DFT results

Ag2CdZn3Ga2S8 (space group P1), (011) facet, outermost layer Ag, subsurface S, from the bulk band edges / HSE / surface electron affinity 3.99 eV
Au2CdSnS3Te (space group Cm) / HSE (remark: doubtful) / theoretical smallest direct gap 0.847 eV
magnesium tetraboride (space group Pnma), Cr substitutional on Mg, 1 in 8 / HSE (remark: doubtful: a hybrid seldom loses a moment, so this one has probably kept a false state from its start) / theoretical widest gap near the Fermi level 0.206 eV / theoretical gap between filled and empty levels 0.206 eV / net spin moment of the cell 0.000 μB / largest spin moment on one atom 0.017 μB
La5ScMg6 (space group Cmmm) / r²SCAN / states at the Fermi level per eV per atom of its element (La 5d) 1.48 / states at the Fermi level per eV per atom of its element (La 4f) 0.14 / states at the Fermi level per eV per atom of its element (Sc 3d) 1.68
KNO2 (space group Cm) / r²SCAN / quadrupole coupling size (N) 5.92 MHz / highest NQR line (N) 4.94 MHz / field gradient Vzz (O) -19.8 ×10²¹ V/m² / field gradient's asymmetry (O) 0.53 / quadrupole coupling size (O) 12.3 MHz / highest NQR line (O) 3.51 MHz
Sc5Co (space group C2/m), (100) facet / r²SCAN / surface energy 1.16 J/m²
HfZrCN (space group Pmma) / HISS / theoretical band gap 0.00 eV
MgAl2SeS3 (space group Cm) / r²SCAN (remark: doubtful) / hole mass (harmonic mean over directions) 0.931 m_e
NiRu2Cu2Al5 (space group Cm) / GGA-PBEsol / volume 13.9 Å³ per atom
Ruddlesden–Popper Nd2Ti2O5S2, N substitutional on S / r²SCAN with HSE06 band edges (remark: further charges may be stable; 4f levels left out) / transition level below conduction band (0/-1) 1.82 eV
TiSe5 (space group Cmcm) / r²SCAN / transmittance of daylight through a film 10 nm thick 40 % / plasmonic quality −ε1/ε2 at 633 nm 0.12 / reflectance at 633 nm 52 % / contrast of the reflectance between polarisations at 633 nm 32 points
tungstenite (tungsten disulfide) (space group P63/mmc), As substitutional on S, in the growth that favours it most / r²SCAN+rVV10 with HSE06 band edges / formation energy with Fermi level at valence band top (charge 0) 0.91 eV / formation energy with Fermi level at valence band top (charge -1) 1.00 eV